Calculated properties

r2SCAN+rVV10 gives trigonal KYCdCl₆ (No. 163) an energy above hull of 24 meV/atom, a cohesive energy of 3.80 eV/atom and a density of 2.83 g/cm³.
r2SCAN gives hexagonal Hf₃CoAl₃Ge₂ (No. 189) a site moments (Hf) of 0.06 μB and a site moments (Co) of 0.93 μB.
PBEsol+DMFT at 600 K with J = 0.4 eV and a fixed double counting, paramagnetic gives tetragonal LaMn₂P₄ (No. 139) (j: 0.4, double counting: fixed, bands: pbesol, kelvin: 600) a paramagnet's gap by DMFT of 0.0 eV, a mass enhancement by DMFT of 1.36, an electronic heat capacity coefficient γ by DMFT, per formula unit of 26.7 mJ/(mol K²), a paramagnet's largest lasting local moment along one axis by DMFT of 0.40 μB and a largest instantaneous local moment along one axis by DMFT of 1.77 μB.
r2SCAN+D4 gives tetragonal ordered In₀.₄Al₀.₆N (No. 119) an energy of formation of -0.98 eV/atom.
r2SCAN predicts that the (100) surface of α-MnSe (Fm-3m) (ending in MnSe over MnSe) has an outer atoms move out from slab middle (Mn) of -0.19 Å and an outer atoms move out from slab middle (Se) of 0.09 Å.
r2SCAN+U gives tetragonal CuCoCrO₄ (No. 91) a calculated band gap of 0.59 eV.
HSE06 gives Hf2RhIrAs2 (Pm) a calculated least direct gap of 0.56 eV, a calculated band gap with spin-orbit coupling of 0.48 eV and a calculated least direct gap with spin-orbit coupling of 0.48 eV.
r2SCAN predicts that the 193Ir Mössbauer spectrum of LaNiIrGe2 (I-4m2) has an isomer shift against Ir metal (Ir) of -0.07 mm/s.